Computed values

Q: What does PET-MAD-S 1.6 (machine-learned potential) give for rock-salt SrTe (Fm-3m) (at 4 GPa)?
A: The mean lattice thermal conductivity at 300 K is 15.87 W/(m K) and the mean lattice thermal conductivity at 300 K with a single isotope of each element is 16.38 W/(m K).

Task: estimate the GGA-PBEsol result for CaTl<sub>2</sub>Bi intermetallic (Fm-3m) (wavelength: 300, thickness: 10).
Answer: yellowness b* 0.00, chroma C* 2, share of sunlight that a flat surface absorbs 33 %, transmittance of daylight through a film 10 nm thick 15 %, width of the hyperbolic range of photon energy 0.00 eV and contrast of the reflectance between polarisations at 300 nm 0 points

Q: What does DFT-LDA give for the gallium scandium nitride Ga<sub>2</sub>ScN<sub>3</sub> (I-4m2) (fixed Ga<sub>2</sub>AlN<sub>3</sub> cell)?
A: The calculated smallest direct gap is 2.450 eV.

Q: What does r²SCAN give for Li6OsO6 (R-3)?
A: The formation energy is -1.87 eV per atom.

Q: What does r²SCAN give for the lithium thallium magnesium telluride LiTlMgTe<sub>2</sub> (Pmm2)?
A: The volume is 30.6 Å³ per atom.

Task: estimate the PET-OMAD-S (machine-learned potential) result for RuPtAgTa (F-43m).
Answer: elastic constant C11 199.4 GPa, elastic constant C12 252.9 GPa and elastic constant C44 118.2 GPa

Task: estimate the r²SCAN+rVV10 result for the cesium iodide CsI<sub>3</sub> (Pnma) (temperature: 300).
Answer: lattice thermal conductivity in its best direction at 300 K by the Boltzmann equation in r2SCAN 0.26 W/(m K), lattice thermal conductivity in its worst direction at 300 K by the Boltzmann equation in r2SCAN 0.22 W/(m K), ratio of the best direction's lattice thermal conductivity to the worst's at 300 K by the Boltzmann equation in r2SCAN 1.18, mean lattice thermal conductivity with one isotope of each element at 300 K by the Boltzmann equation in r2SCAN 0.23 W/(m K), mean width of the phonons, as a share of their frequency, in r2SCAN with dispersion forces at 300 K 6.8 % and share of the lattice thermal conductivity that is tunnelling between modes in r2SCAN with dispersion forces at 300 K 35 %

Task: estimate the r²SCAN+rVV10 result for Cs2TlBiCl6 (R-3) (remark: without LO-TO splitting).
Answer: highest zone-center phonon frequency 264 cm⁻¹

In the lab, AlWO4 (C2/m) shows a density of 7.69 g/cm³ (single crystal).
Task: estimate the r²SCAN result for the aluminum tungsten oxide AlWO<sub>4</sub> (C2/m).
Answer: density 7.69 g/cm³, energy above competing phases -16 meV/atom and cohesive energy 6.53 eV/atom

Task: estimate the GGA-PBEsol result for C1 Ge1 Mo2 (P-6m2).
Answer: lowest optical phonon at the zone centre (negative if imaginary) 184.8 cm⁻¹, resistivity from phonons at 300 K (in the basal plane) 28.22 μΩ cm, resistivity from phonons at 300 K (along c) 14.07 μΩ cm, electron-phonon coupling constant λ 0.332 and electrons' mean free path at 300 K 7.253 nm

Q: What does anisotropic Eliashberg theory in PBEsol give for Hf2BTe (P63/mmc)?
A: The superconducting temperature by anisotropic Eliashberg theory is 0.9 K.

Task: estimate the r²SCAN result for Cr2 Rb1 Sb1 Se2 (P-6m2).
Answer: magnetisation μ0M in r2SCAN 0.00 T